Simulation summary

calcium carbodiimide [R-3m, no. 166] was studied in rev-vdW-DF2, where its cell volume V (hexagonal axes, 12 atoms) equals 172.4 Å³.
Within PET-OMat-S (machine-learned potential), In2NSb [R3m, no. 160] is found to have a volume of the unit cell (hexagonal axes) of 295.9 Å³ and a number of atoms in the cell of 12.
LaRh3B [Pm-3m] was studied in WC, where its volume of the conventional unit cell equals 76.55 Å³ and its number of atoms in the cell equals 5.
Within PBEsol, Pb4SnSe2Te3 [R3m] is found to have a unit cell volume (hexagonal axes) of 926.0 Å³ and a number of formula units Z of 3.